First-principles data

We ran DFT-r2SCAN on V8W3Zr in P3m1 and found that its mean Bader charge on zirconium atoms is 1.33 e, its mean Bader charge on vanadium atoms is 0.13 e and its mean Bader charge on tungsten atoms is -0.79 e.

We ran r2SCAN+U on AmBaFe2O5 in P4/mmm and found that its mean Bader charge on barium atoms is 1.57 e, its mean Bader charge on iron atoms is 1.58 e, its mean Bader charge on americium atoms is 2.06 e and its mean Bader charge on oxygen atoms is -1.36 e.

When Ba4NpO12Pu3 in R-3 is calculated with r2SCAN+U, the mean Bader charge on barium atoms is 1.58 e, the mean Bader charge on neptunium atoms is 2.46 e, the mean Bader charge on plutonium atoms is 2.40 e and the mean Bader charge on oxygen atoms is -1.33 e.

When AsGeLa2Pt2 in P-6m2 is calculated with DFT-r2SCAN, the mean Bader charge on lanthanum atoms is 1.69 e, the mean Bader charge on platinum atoms is -1.17 e, the mean Bader charge on germanium atoms is -0.39 e and the mean Bader charge on arsenic atoms is -0.65 e.

When orthorhombic Ba2Cu3EuO7 is calculated with DFT-r2SCAN, the mean Bader charge on barium atoms is 1.56 e, the mean Bader charge on europium atoms is 2.05 e, the mean Bader charge on copper atoms is 1.11 e and the mean Bader charge on oxygen atoms is -1.22 e.

We ran DFT-r2SCAN on CrPt8Rh2 in C2/m and found that its mean Bader charge on chromium atoms is 1.21 e, its mean Bader charge on rhodium atoms is 0.25 e and its mean Bader charge on platinum atoms is -0.21 e.

When In3Pd12Sb in P4/mmm is calculated with DFT-r2SCAN, the mean Bader charge on palladium atoms is -0.27 e, the mean Bader charge on indium atoms is 0.85 e and the mean Bader charge on antimony atoms is 0.70 e.

We ran DFT-r2SCAN on Ni4Sn13Yb7 in P4/m and found that its mean Bader charge on ytterbium atoms is 1.35 e, its mean Bader charge on nickel atoms is -0.62 e and its mean Bader charge on tin atoms is -0.54 e.

When IrMo2Pt in Pmm2 is calculated with DFT-r2SCAN, the mean Bader charge on molybdenum atoms is 0.86 e, the mean Bader charge on iridium atoms is -0.84 e and the mean Bader charge on platinum atoms is -0.88 e.

We ran DFT-r2SCAN on AgCuZr2 in Pmma and found that its mean Bader charge on copper atoms is -0.71 e and its mean Bader charge on silver atoms is -0.84 e.

We ran DFT-r2SCAN on As5Ca2Cu6 in I4/mmm and found that its mean Bader charge on calcium atoms is 1.44 e, its mean Bader charge on copper atoms is 0.17 e and its mean Bader charge on arsenic atoms is -0.78 e.

When HfK2S6Sc2 in C2/m is calculated with DFT-r2SCAN, the mean Bader charge on potassium atoms is 0.83 e, the mean Bader charge on scandium atoms is 1.89 e, the mean Bader charge on hafnium atoms is 2.28 e and the mean Bader charge on sulfur atoms is -1.29 e.

When Ti2IrN in R-3m is calculated with DFT-r2SCAN, the mean Bader charge on titanium atoms is 1.59 e, the mean Bader charge on iridium atoms is -1.34 e and the mean Bader charge on nitrogen atoms is -1.83 e.

We ran DFT-r2SCAN on AgSn8Sr4 in Pmm2 and found that its mean Bader charge on strontium atoms is 1.38 e, its mean Bader charge on silver atoms is -0.64 e and its mean Bader charge on tin atoms is -0.61 e.

We ran r2SCAN+rVV10 on C8H6N2S6 in P21/c and found that its mean Bader charge on carbon atoms is 0.05 e, its mean Bader charge on hydrogen atoms is 0.08 e, its mean Bader charge on nitrogen atoms is -1.29 e and its mean Bader charge on sulfur atoms is 0.28 e.

We ran r2SCAN+rVV10 on C14H16N4O4Sn in P-1 and found that its mean Bader charge on nitrogen atoms is 0.03 e, its mean Bader charge on hydrogen atoms is 0.06 e, its mean Bader charge on tin atoms is 2.10 e, its mean Bader charge on carbon atoms is -0.03 e and its mean Bader charge on oxygen atoms is -0.69 e.

We ran r2SCAN+rVV10 on CsCaIBr2 in I4/mcm and found that its mean Bader charge on cesium atoms is 0.85 e, its mean Bader charge on calcium atoms is 1.55 e, its mean Bader charge on iodine atoms is -0.78 e and its mean Bader charge on bromine atoms is -0.81 e.

We ran DFT-r2SCAN on Ca5LaAu6 in Cmmm and found that its mean Bader charge on calcium atoms is 1.39 e, its mean Bader charge on lanthanum atoms is 1.49 e and its mean Bader charge on gold atoms is -1.41 e.

We ran DFT-r2SCAN on EuPdPt in Imma and found that its mean Bader charge on europium atoms is 1.31 e, its mean Bader charge on palladium atoms is -0.47 e and its mean Bader charge on platinum atoms is -0.84 e.

When EuPtSn in Pnma is calculated with DFT-r2SCAN, the mean Bader charge on europium atoms is 1.35 e, the mean Bader charge on platinum atoms is -1.51 e and the mean Bader charge on tin atoms is 0.16 e.

When Ga3IrY in P21/m is calculated with DFT-r2SCAN, the mean Bader charge on yttrium atoms is 1.64 e, the mean Bader charge on iridium atoms is -1.55 e and the mean Bader charge on gallium atoms is -0.03 e.

We ran r2SCAN+rVV10 on C30H22Co2N4O10 in P-1 and found that its mean Bader charge on nitrogen atoms is -1.33 e, its mean Bader charge on hydrogen atoms is 0.19 e, its mean Bader charge on cobalt atoms is 1.40 e, its mean Bader charge on carbon atoms is 0.36 e and its mean Bader charge on oxygen atoms is -1.26 e.

When Mn3S12Sb4Sm2 in P-1 is calculated with DFT-r2SCAN, the mean Bader charge on samarium atoms is 1.95 e, the mean Bader charge on manganese atoms is 1.27 e, the mean Bader charge on antimony atoms is 1.29 e and the mean Bader charge on sulfur atoms is -1.07 e.

We ran r2SCAN+rVV10 on Ag6BaCl12 in R-3 and found that its mean Bader charge on silver atoms is 0.77 e, its mean Bader charge on barium atoms is 1.67 e and its mean Bader charge on chlorine atoms is -0.53 e.